At the r²SCAN level, Hf3Cu2Ga4 in Cm shows a states at Fermi level with spin-orbit coupling of 0.42 per eV per atom. At the r2SCAN+rVV10 level, CsC3N3Se3 in C2/c shows an electrons per atom (filled shells, Cs 5p) of 6.0, a band centre from the valence band top (filled shells, Cs 5p) of -6.78 eV, an electrons per atom (filled shells, C 2p) of 2.2, a band centre from the valence band top (filled shells, C 2p) of -4.01 eV, an electrons per atom (filled shells, N 2p) of 3.6 and a band centre from the valence band top (filled shells, N 2p) of -3.49 eV. According to r²SCAN, Ta2WGe6 in C222 has a shear modulus of 121 GPa, a Young's modulus of 293 GPa, a Poisson ratio of 0.21, a density of 11.5 g/cm³, a hydrostatic bulk modulus of 169 GPa and a universal anisotropy index of 0.09. At the r²SCAN level, CaAgAu3 in Cmcm shows a nearest neighbours (Ag–Ag) of 2.73 Å, a nearest neighbours (Au–Au) of 2.75 Å and a nearest neighbours (Ca–Au) of 2.95 Å. According to HSE06 + spin-orbit coupling, CB electrons in ZrGeO4 in I41/amd has a highest power factor over relaxation time (with a coefficient of at least 100 microvolt per K, 300 K) of 3.4 ×10¹⁰ W/(m K² s). At the r²SCAN level, Na3LiPu2S6 in C2/m shows a magnetic moment of 0.67 μB per atom. According to r²SCAN, Nb4CuInC2 in P-6m2 has an elastic constant (C11) of 320 GPa, an elastic constant (C12) of 119 GPa, an elastic constant (C13) of 122 GPa, an elastic constant (C33) of 280 GPa and an elastic constant (C44) of 101 GPa. At the dielectric-dependent PBE0 level, the interface between amorphous P2O5 and 4H-SiC (remark: a learned potential made the glass) shows a calculated insulator gap of 8.91 eV.